formula & space group & theory & result \\
\hline
monoclinic Nb$_{2}$VO$_{7}$ & Cm, No. 8 & DFT-r2SCAN & net moment 1.0 μB/formula unit \\
high-temperature tetragonal NbO$_{5}$P & - & DFT-HSE06 & magnetic moment 0.00 μB/formula unit \\